Simulation summary

CsNbWO₅F₂ (space group P2₁) by r2SCAN+rVV10 -> cell volume 307.0 Å³, number of formula units Z 2, volume per atom 15.35 Å³
Sc2AgCu (space group Cmcm) by MACE-MPA-0 (machine-learned potential) -> cell volume V (Z = 4) 302.5 Å³, volume per atom 18.91 Å³
MgYZn₄ (space group P6/mmm) by optPBE-vdW -> conventional cell volume 112.6 Å³, number of formula units Z 1
Ca₄SiGeO₈ (space group F222) by DFT-PBEsol -> unit cell volume 750.5 Å³, number of formula units Z 4
Al₃B₄N₅As₂ (space group Imm2) by PET-OMAD-S (machine-learned potential) -> cell volume (Z = 2) 275.1 Å³
TiTaAl2 (space group Cmmm) by MS2 -> volume of the conventional unit cell 129.4 Å³, number of atoms in the cell 8
Mg₂CdBN₃ (space group P6₃/mmc) by DFT-r2SCAN -> cell volume (14 atoms) 191.7 Å³
La₂O₂NF (space group C2/m) by DFT-r2SCAN -> volume of the unit cell (Z = 4) 420.0 Å³
Cd₄SiGe₃P₄As₄ (space group P1) by DFT-HSE06 -> cell volume (16 atoms) 376.1 Å³
BaCo₃Cu₂ (space group P6/mmm) by DFT-r2SCAN -> unit cell volume 95.99 Å³, number of atoms in the cell 6
Ga₅In₃N₈ (space group P3m1) by PET-OMat-S (machine-learned potential) -> conventional cell volume 213.6 Å³, number of formula units Z 1
C32H22F2N6NiS4 (space group P-1) by r2SCAN+rVV10 -> cell volume V 727.6 Å³, number of formula units Z 1
NaMn₃Te₄ (space group R3̄m) by DFT-r2SCAN -> unit cell volume (hexagonal axes, 24 atoms) 621.1 Å³, volume per atom 25.88 Å³
H₄CdO₂F₂ (space group C2/m) by BEEF-vdW -> unit cell volume 197.3 Å³, number of formula units Z 2, volume per atom 10.96 Å³
MoHfS₄ (space group Cmmm) by DFT-PBE -> volume of the unit cell 250.8 Å³, number of atoms in the cell 12, volume per atom 20.90 Å³
HfTaNiSi3 (space group Amm2) by DFT-HSE06 -> volume of the unit cell (12 atoms) 182.6 Å³
Mo₄Mn₅CrFe₂ (space group C2/m) by DFT-PBEsol -> cell volume 287.2 Å³, number of atoms in the cell 24
ZrRu₂O₆ (space group P2₁/c) by DFT-r2SCAN -> unit-cell volume (Z = 2) 203.4 Å³, volume per atom 11.30 Å³
8H-ZnS by PBE+D3 -> cell volume 312.0 Å³, number of formula units Z 8
AlN (space group Fm-3m) by vdW-DF2 -> unit cell volume (Z = 4) 71.53 Å³
HgCl (space group I4/mmm) by revPBE+D3 -> unit-cell volume 220.6 Å³, number of atoms in the cell 8
Zn₃PtO₅ (space group P6₃/mmc) by DFT-r2SCAN -> unit-cell volume 207.9 Å³, number of atoms in the cell 18
CuIn5S4Se4 (space group P-42m) by SevenNet-0 (machine-learned potential) -> unit-cell volume 383.4 Å³, number of formula units Z 1
VHfTaC₃ (space group I4mm) by PET-MAD-S 1.6 (machine-learned potential) -> cell volume V 130.9 Å³, number of formula units Z 2